First-principles data

When ScIn₂AlN₄ (R3̄m) is calculated with GGA-PBEsol, the unit cell volume (hexagonal axes) is 268.4 Å³ and the number of formula units Z is 3.
We ran r2SCAN+D3(BJ) on Bi₈TeSe₃S₂ (Pm) and found that its unit cell volume is 429.2 Å³ and its number of formula units Z is 1.
We ran PET-OMAD-S (machine-learned potential) on sphalerite (ZnS) and found that its unit cell volume (Z = 4) is 153.8 Å³ and its volume per atom is 19.22 Å³.
When SeS₂ (Pa3̄) is calculated with r2SCAN+D3(BJ), the unit cell volume (12 atoms) is 234.7 Å³.
We ran r²SCAN on RuPtBi₆ (Pmn2₁) and found that its unit cell volume is 452.6 Å³, its number of formula units Z is 2 and its volume per atom is 28.29 Å³.
We ran r²SCAN on YPt₂InP (P4/nmm) and found that its unit cell volume (Z = 2) is 195.4 Å³.
When Co3RhSi8 (P422) is calculated with vdW-DF3-opt1, the unit cell volume (12 atoms) is 150.7 Å³.
When Rh₂VSn (I4/mmm) is calculated with HSE, the unit cell volume (Z = 2) is 121.8 Å³.
When Y₆Zn₂Sn (Immm) is calculated with r²SCAN, the unit cell volume (Z = 4) is 995.0 Å³.
When ZrWSn₂Se₈ (C2/m) is calculated with r²SCAN, the unit cell volume is 640.7 Å³ and the number of atoms in the cell is 24.
We ran r²SCAN on Sr₃Ag₂Ga₇ (R3̄m) and found that its unit cell volume (hexagonal axes, 36 atoms) is 770.0 Å³.
We ran r²SCAN on In₂SiO₃ (Pmma) and found that its unit cell volume (Z = 2) is 210.6 Å³.
When Hf₂MoNbN₄ (I4̄m2) is calculated with GGA-PBEsol, the unit cell volume is 172.9 Å³ and the number of formula units Z is 2.
We ran r²SCAN on SrBi₂O(BO₃)₂ (P6₃/m) and found that its unit cell volume is 937.4 Å³, its number of atoms in the cell is 72 and its volume per atom is 13.02 Å³.
We ran PET-OMat-S+D3(BJ) (machine-learned potential) on Mg2HgCdSe4 (P3m1) and found that its unit cell volume (8 atoms) is 219.6 Å³ and its volume per atom is 27.45 Å³.
We ran r²SCAN on SbAsO₄ (P2₁/m) and found that its unit cell volume (12 atoms) is 183.4 Å³.
We ran r²SCAN on delafossite ScCuO₂ (R3̄m) and found that its unit cell volume (hexagonal axes) is 153.9 Å³ and its number of formula units Z is 3.
When TaRuCu₄ (F4̄3m) is calculated with HISS, the unit cell volume is 301.6 Å³ and the number of atoms in the cell is 24.
We ran PET-MAD-S 1.6+D3(BJ) (machine-learned potential) on Sr₂ScAgF₈ (I4/mmm) and found that its unit cell volume is 340.7 Å³, its number of atoms in the cell is 24 and its volume per atom is 14.19 Å³.
When Fr2AsOF5 (I4mm) is calculated with r²SCAN, the unit cell volume is 393.5 Å³ and the number of formula units Z is 2.
When fluorite-type LaH₂ (Fm3̄m) is calculated with GGA-PBE, the unit cell volume is 181.0 Å³ and the number of atoms in the cell is 12.
We ran rev-vdW-DF2 on bcc SF₆ (remark: doubtful: two programs disagree under rev-vdW-DF2) and found that its unit cell volume (14 atoms) is 200.5 Å³.
When CsIrS2 (P-3m1) is calculated with LDA, the unit cell volume is 85.82 Å³, the number of formula units Z is 1 and the volume per atom is 21.46 Å³.
We ran GGA-PBE on KHfS₂ (P6₃/mmc) and found that its unit cell volume is 176.4 Å³ and its number of formula units Z is 2.